Computed values

## Ce5NdN6 [C2/m]
r²SCAN results
energy above the convex hull: 2 meV per atom
density of states at the Fermi level: 0.87 per eV per atom
unrenormalized Sommerfeld coefficient γ0: 24.7 mJ/(mol K²)
density ρ: 7.81 g/cm³
total magnetization excluding the 4f moments of neodymium: 3.25 μB per formula unit

## Nb5Te2 [No. 139], -2% biaxial strain in the (001) plane
PBEsol+DMFT results
Sommerfeld coefficient γ: 16.128 mJ/(mol K²)

## Hf2Ni3Sn2 [No. 160]
r²SCAN results
energy above the convex hull: 83 meV per atom
cohesive energy per atom: 5.26 eV atom⁻¹
density of states at the Fermi level: 0.40 per eV per atom
unrenormalized Sommerfeld coefficient γ0: 6.58 mJ/(mol K²)
density ρ: 10.95 g/cm³
formation energy with SOC: -0.520 eV atom⁻¹

## Sr3V2Se7 [No. 139]
PBEsol+DMFT results
Sommerfeld coefficient γ: 65.69 mJ/(mol K²)

## Cr3Se3S [No. 8]
r²SCAN results
vibrational entropy S_vib at T = 50 K: 16.1 J/(mol K)
vibrational entropy S_vib at T = 100 K: 63.7 J/(mol K)
vibrational entropy S_vib at T = 200 K: 151.9 J/(mol K)
vibrational entropy S_vib at T = 298 K: 214.2 J/(mol K)
vibrational entropy S_vib at T = 600 K: 331.8 J/(mol K)
vibrational entropy S_vib at T = 1000 K: 420.0 J/(mol K)

## La6GeAs2S3 [C2/m]
r2SCAN+rVV10 results
energy above the convex hull: 12 meV per atom
cohesive energy per atom: 5.77 eV atom⁻¹
density of states at the Fermi level: 0.32 per eV per atom
unrenormalized Sommerfeld coefficient γ0: 9.1 mJ/(mol K²)
density ρ: 5.77 g/cm³

## Y2RuIrGa4 [No. 38]
r²SCAN results
energy above the convex hull: 54 meV per atom
cohesive energy per atom: 4.83 eV atom⁻¹
density of states at the Fermi level: 0.70 per eV per atom
unrenormalized Sommerfeld coefficient γ0: 13.20 mJ/(mol K²)
density ρ: 8.54 g/cm³
formation energy with SOC: -0.706 eV atom⁻¹

## CaScMg2Au4 [R-3m]
r²SCAN results
energy above the convex hull: 27 meV per atom
cohesive energy per atom: 3.63 eV atom⁻¹
density of states at the Fermi level: 0.51 per eV per atom
unrenormalized Sommerfeld coefficient γ0: 9.68 mJ/(mol K²)
density ρ: 9.78 g/cm³
formation energy with SOC: -0.748 eV atom⁻¹